Simulation summary

r2SCAN run on Y₆SbS₅ (C2/m) finished: real dielectric function ε_1(633 nm) = -3.8, ε″(633 nm) = 2.9
r2SCAN run on LaZn₂AlSi (Imm2) finished: real dielectric function ε_1(633 nm) = 1.3, ε″(633 nm) = 22
r²SCAN+rVV10 run on Sr₂PtP (P2₁/m) finished: real dielectric function ε_1(633 nm) = 7.5, ε″(633 nm) = 16
r2SCAN run on SrAuGa (P6̄m2) finished: real dielectric function ε_1(633 nm) = -8.8, ε″(633 nm) = 14
r²SCAN+rVV10 run on La₄SbP₃ (Pmmm) finished: real dielectric function ε_1(633 nm) = 7.5, ε″(633 nm) = 8.2
r²SCAN+rVV10 run on Y₆Au₂TeSe₃ (C2/m) finished: real dielectric function ε_1(633 nm) = 0.27, ε″(633 nm) = 9.0
r2SCAN run on Ba2CaReO6 (Fm-3m) finished: real dielectric function ε_1(633 nm) = 4.1, ε″(633 nm) = 0.04
r2SCAN run on ZrNiCu (Cmcm) finished: real dielectric function ε_1(633 nm) = -0.57, ε″(633 nm) = 19
r2SCAN run on BaSrMgTaO₆ (F4̄3m) finished: real dielectric function ε_1(633 nm) = 2.3, ε″(633 nm) = 0.19
r2SCAN run on RuCu₂Zn₅ (I4/mmm) finished: real dielectric function ε_1(633 nm) = -1.2, ε″(633 nm) = 19
r2SCAN run on Sr3Ir2Ge3 (Cmcm) finished: real dielectric function ε_1(633 nm) = -0.57, ε″(633 nm) = 11
r2SCAN run on Sc₃Ru₂Sn (P4/mmm) finished: real dielectric function ε_1(633 nm) = -1.3, ε″(633 nm) = 20
r2SCAN run on Rh₅GeB₂ (Immm) finished: real dielectric function ε_1(633 nm) = -4.5, ε″(633 nm) = 28
r2SCAN run on Ti₆CN₂ (P4₂/mnm) finished: real dielectric function ε_1(633 nm) = 4.5, ε″(633 nm) = 17
r2SCAN run on Ba₂Ir₃CuSn₄ (P4̄m2) finished: real dielectric function ε_1(633 nm) = -3.8, ε″(633 nm) = 15
r2SCAN run on La₃Cu₄Zn₂ (C2/m) finished: real dielectric function ε_1(633 nm) = -13, ε″(633 nm) = 8.0
r²SCAN+rVV10 run on Ac2HgO2 (I4/mmm) finished: real dielectric function ε_1(633 nm) = 0.74, ε″(633 nm) = 0.72
r2SCAN run on TiAg₃ (P4/nmm) finished: real dielectric function ε_1(633 nm) = -17, ε″(633 nm) = 21
r2SCAN run on L12 Ag3Au (Pm-3m) finished: real dielectric function ε_1(633 nm) = -17, ε″(633 nm) = 1.8
r2SCAN run on TiFe₆Ge (P4/mmm) finished: real dielectric function ε_1(633 nm) = -0.08, ε″(633 nm) = 19
r2SCAN run on CaLaIrGe₂ (C2/m) finished: real dielectric function ε_1(633 nm) = 2.4, ε″(633 nm) = 13
r2SCAN run on BaPd₃Sn₂ (P6mm) finished: real dielectric function ε_1(633 nm) = -2.9, ε″(633 nm) = 15
r2SCAN run on Sr₂Mg₂Zn₃ (C2/m) finished: real dielectric function ε_1(633 nm) = -16, ε″(633 nm) = 15
r²SCAN+rVV10 run on BaRuSb₂ (Cmcm) finished: real dielectric function ε_1(633 nm) = 1.2, ε″(633 nm) = 12